{"formula": "MgRh₄Sn₆", "sg": "I4̄2m", "xc": "r2SCAN", "remark": "metallic, and in good metals electrons carry most of the heat", "bulk over shear modulus": 2.08, "longitudinal sound speed [km/s]": 4.82, "transverse sound speed [km/s]": 2.61, "mean sound speed [km/s]": 2.91, "Debye temperature [K]": 315, "minimum lattice thermal conductivity [W/(m K)]": 0.74}
{"formula": "CaCuAgIn", "sg": "F-43m", "xc": "r2SCAN", "remark": "metallic, and in good metals electrons carry most of the heat", "bulk over shear modulus": 4.10, "longitudinal sound speed [km/s]": 3.56, "transverse sound speed [km/s]": 1.53, "mean sound speed [km/s]": 1.73, "Debye temperature [K]": 189, "minimum lattice thermal conductivity [W/(m K)]": 0.50}
{"formula": "Na₄Cd₂Si₃O₁₀", "sg": "C2/c", "xc": "r2SCAN", "bulk over shear modulus": 2.25, "longitudinal sound speed [km/s]": 5.75, "transverse sound speed [km/s]": 3.04, "mean sound speed [km/s]": 3.40, "Debye temperature [K]": 428, "minimum lattice thermal conductivity [W/(m K)]": 1.2}
{"formula": "LaRhGa₃", "sg": "I4mm", "xc": "r2SCAN", "remark": "metallic, and in good metals electrons carry most of the heat", "bulk over shear modulus": 2.80, "longitudinal sound speed [km/s]": 4.23, "transverse sound speed [km/s]": 2.08, "mean sound speed [km/s]": 2.34, "Debye temperature [K]": 258, "minimum lattice thermal conductivity [W/(m K)]": 0.64}